Q: What does r2SCAN+U give for CaNiF6 (calcium nickel fluoride) (R-3)?
A: The theoretical least direct gap is 2.50 eV.

Task: estimate the r²SCAN result for Rb3MnO3 (P-1).
Answer: net moment 0.00 μB/atom